DFT results

Task: estimate the PET-OMAD-S (machine-learned potential) result for W2IrRh (P4/mmm, tetragonal).
Answer: absolute entropy at 298.15 K 141.96 J/(mol K)

Task: estimate the r²SCAN result for TaVRuAl (F-43m, cubic).
Answer: cohesive energy 6.19 eV/atom, total DOS at the Fermi energy 0.04 per eV per atom, band value of the electronic specific heat coefficient 0.36 mJ/(mol K²), theoretical density 9.95 g/cm³ and SOC-corrected formation energy -0.563 eV/atom

Q: What does PBEsol+DMFT give for the FeCo8 (100) surface (I4/mmm, tetragonal) (7.4 Å thick film)?
A: The Sommerfeld coefficient γ is 168.03 mJ/(mol K²).

Q: What does r²SCAN give for Ca2Ru2Ga2C (C2/m, monoclinic)?
A: The energy above the convex hull is 0.0 meV/atom, the cohesive energy is 4.72 eV/atom, the total DOS at the Fermi energy is 0.58 per eV per atom, the band value of the electronic specific heat coefficient is 9.52 mJ/(mol K²) and the theoretical density is 5.59 g/cm³.

Task: estimate the r²SCAN, harmonic result for La3Sn (Pm-3m).
Answer: ratio of the frequencies just above and just below the lowest phonon gap in r2SCAN (1 for a gapless spectrum) 1, zero-point vibrational energy (ZPVE) from the r2SCAN meta-GGA 13.4 meV/atom and r²SCAN-calculated S_vib at 298 K 210.4 J/(mol K)

Q: What does r²SCAN+rVV10 give for CaBi2S4 (Pnma, orthorhombic)?
A: The lattice vibrational entropy at 50 K is 35.7 J/(mol K), the lattice vibrational entropy at 100 K is 94.5 J/(mol K), the lattice vibrational entropy at 200 K is 188.3 J/(mol K), the lattice vibrational entropy at 298 K is 252.7 J/(mol K), the lattice vibrational entropy at 600 K is 371.0 J/(mol K) and the lattice vibrational entropy at 1000 K is 459.2 J/(mol K).

Task: estimate the r²SCAN result for Ag2Ga4Al3 (C2/m, monoclinic).
Answer: energy above the convex hull 79 meV/atom, cohesive energy 3.04 eV/atom, total DOS at the Fermi energy 0.30 per eV per atom, band value of the electronic specific heat coefficient 6.39 mJ/(mol K²) and theoretical density 5.95 g/cm³

Task: estimate the r²SCAN result for tetragonal ruthenium sesquisilicide (Ru2Si3).
Answer: lattice vibrational entropy at 50 K 7.0 J/(mol K), lattice vibrational entropy at 100 K 28.5 J/(mol K), lattice vibrational entropy at 200 K 77.5 J/(mol K), lattice vibrational entropy at 298 K 117.5 J/(mol K), lattice vibrational entropy at 600 K 197.0 J/(mol K) and lattice vibrational entropy at 1000 K 259.0 J/(mol K)

Task: estimate the r²SCAN+rVV10 result for a-Si21.5Mg15.9B3.3O50.5N8.9 (remark: a learned potential made the glass).
Answer: vibrational contribution to the entropy at room temperature 1.68 k_B per atom and zero-point vibrational energy (ZPVE) 97.4 meV/atom

Task: estimate the r²SCAN result for Ba6Au5P (Immm, orthorhombic).
Answer: energy above the convex hull 44 meV/atom, cohesive energy 3.57 eV/atom, total DOS at the Fermi energy 0.71 per eV per atom, band value of the electronic specific heat coefficient 20.0 mJ/(mol K²), theoretical density 8.10 g/cm³ and SOC-corrected formation energy -0.834 eV/atom

Q: What does PBEsol+DMFT give for Sr2NiCuP2 (P-6m2)?
A: The Sommerfeld coefficient γ is 5.574 mJ/(mol K²).

Q: What does r²SCAN give for BaAu2O4 (I41/a)?
A: The lattice vibrational entropy at 50 K is 20.3 J/(mol K), the lattice vibrational entropy at 100 K is 57.4 J/(mol K), the lattice vibrational entropy at 200 K is 121.8 J/(mol K), the lattice vibrational entropy at 298 K is 172.9 J/(mol K), the lattice vibrational entropy at 600 K is 280.0 J/(mol K) and the lattice vibrational entropy at 1000 K is 366.1 J/(mol K).

Task: estimate the r²SCAN+U result for Y2TiVO6 (P21/c, monoclinic).
Answer: lattice vibrational entropy at 50 K 9 J/(mol K), lattice vibrational entropy at 100 K 39 J/(mol K), lattice vibrational entropy at 200 K 117 J/(mol K), lattice vibrational entropy at 298 K 187 J/(mol K), lattice vibrational entropy at 600 K 339 J/(mol K) and lattice vibrational entropy at 1000 K 461 J/(mol K)

Task: estimate the r²SCAN result for SrAgScSe3 (P21/m).
Answer: heat capacity at 50 K and constant volume 60.6 J/(mol K), heat capacity at 100 K and constant volume 111.0 J/(mol K), heat capacity at 200 K and constant volume 138.0 J/(mol K), heat capacity at 298 K and constant volume 144.0 J/(mol K), heat capacity at 600 K and constant volume 148.2 J/(mol K) and heat capacity at 1000 K and constant volume 149.4 J/(mol K)

Q: What does r²SCAN+rVV10 give for La2SnSe (Cmcm, orthorhombic)?
A: The energy above the convex hull is 35 meV/atom, the cohesive energy is 5.24 eV/atom, the total DOS at the Fermi energy is 0.59 per eV per atom, the band value of the electronic specific heat coefficient is 5.52 mJ/(mol K²), the theoretical density is 6.54 g/cm³ and the SOC-corrected formation energy is -1.587 eV/atom.

Q: What does r²SCAN give for Cu3Se2S (Cc)?
A: The energy above the convex hull is 19 meV/atom, the cohesive energy is 3.50 eV/atom, the total DOS at the Fermi energy is 0.81 per eV per atom, the band value of the electronic specific heat coefficient is 11.52 mJ/(mol K²) and the theoretical density is 5.51 g/cm³.